| Compound | Space group | Theory | Result |
|---|---|---|---|
| Pd-Ni-Ga compound PdNiGa | P4/nmm | r²SCAN+rVV10 | conventional cell volume 79.23 Å³; number of formula units Z 2 |
| YTaN₂O | P2₁/c | DFT (PBEsol) | conventional cell volume (20 atoms) 245.5 Å³ |
| calcium vanadium oxide CaV₃O₆ | P4₂/nmc | r2SCAN meta-GGA | conventional cell volume (40 atoms) 411.6 Å³ |
| vanadium manganese cobalt silicide V₂Mn₃CoSi₂ | R3m | DFT (PBEsol) | conventional cell volume (hexagonal axes, Z = 3) 260.6 Å³ |
| Mo3CrN4 | P-3m1 | MACE-MPA-0 (machine-learned potential) | conventional cell volume 77.05 Å³; number of atoms in the cell 8; volume per atom 9.631 Å³ |
| cubic perovskite cesium calcium fluoride | - | MS2 | conventional cell volume (Z = 1) 93.30 Å³ |
| niobium disulfide (NbS₂) | P6̄m2 | r²SCAN+rVV10 | conventional cell volume (3 atoms) 64.53 Å³; volume per atom 21.51 Å³ |
| zirconium tungsten oxide ZrWO₅ | Pmc2₁ | rev-vdW-DF2 | conventional cell volume (Z = 2) 230.9 Å³ |
| niobium vanadium nitride NbVN₂ | P4/mmm | DFT (PBEsol) | conventional cell volume (Z = 1) 38.47 Å³ |
| La-Au-Ag compound La₂AuAg₃ | Pmm2 | r²SCAN+SOC | conventional cell volume (Z = 1) 147.2 Å³ |
| pyrochlore cadmium pyroantimonate | - | DFT (PBE) | conventional cell volume 1141 Å³; number of atoms in the cell 88; volume per atom 12.97 Å³ |
| Au2CuPbTe4 | Fmm2 | r2SCAN meta-GGA | conventional cell volume 996.3 Å³; number of formula units Z 4 |